α-LiGaO2 (space group R-3m) | r2SCAN (remark: without LO-TO splitting) | top zone-centre optical mode 593 1/cm
tetragonal NbCo2Fe (space group P4/mmm, No. 123) | rVV10 (remark: not the ground state; without LO-TO splitting) | top zone-centre optical mode 267 1/cm
tetragonal MgSn3Te4 (space group P4/mmm, No. 123) | r²SCAN+rVV10 (remark: without LO-TO splitting) | top zone-centre optical mode 193 1/cm
hexagonal ordered Cd2PdGa0.5Al0.5 (space group P-6m2, No. 187) | PET-OMat-S (machine-learned potential) (remark: without LO-TO splitting) | top zone-centre optical mode 261 1/cm